First-principles data

compound	symmetry	theory	remark	result
Y₂Pt₃GaSi₄	P4̄m2	DFT (r2SCAN)	-	tensile modulus 110 GPa; Poisson's ratio 0.38; density ρ 9.11 g/cm³; bulk modulus B 147 GPa; universal anisotropy index A^U 0.50
amorphous C₅₆H₁₈Si₂₆ (2.434 g/cc)	-	r²SCAN+rVV10	a learned potential made the glass	tensile modulus 204.990 GPa; mean nearest-neighbour bond distance 1.787 Å; formation energy per atom (E_form) 0.313 eV/atom; P 1.255 GPa
amorphous B₈₀Si₁₅N₅ (1.943 g/cc)	-	r²SCAN+rVV10	a learned potential made the glass	tensile modulus 163 GPa; mean coordination number ⟨r⟩ 5.14; mean nearest-neighbour bond distance 1.848 Å; formation energy per atom (E_form) 0.270 eV/atom; P -5.4 GPa
amorphous Si92H8 at 2.391 g/cm³	-	r²SCAN+rVV10	a learned potential made the glass	tensile modulus 115.505 GPa; mean coordination number ⟨r⟩ 4.005; mean nearest-neighbour bond distance 2.330 Å; formation energy per atom (E_form) 0.259 eV/atom; P 4.042 GPa
amorphous C₃₇H₁₄Si₄₉ (2.248 g/cc)	-	r²SCAN+rVV10	a learned potential made the glass	tensile modulus 145 GPa; mean nearest-neighbour bond distance 1.959 Å; formation energy per atom (E_form) 0.208 eV/atom; P -4.3 GPa
Cr5Si	Cmmm	DFT (r2SCAN)	-	tensile modulus 233 GPa
amorphous B₂₆C₅₀N₂₄ (at.%, 3.011 g/cc)	-	r²SCAN+rVV10	a learned potential made the glass	tensile modulus 526 GPa; mean coordination number ⟨r⟩ 3.57; mean nearest-neighbour bond distance 1.524 Å; formation energy per atom (E_form) 0.0371 eV/atom; P 9.9 GPa
Sr₂CuZn₄Ga₃	P4̄m2	DFT (r2SCAN)	-	tensile modulus 68.0 GPa; Poisson's ratio 0.32; density ρ 5.95 g/cm³; bulk modulus B 61.9 GPa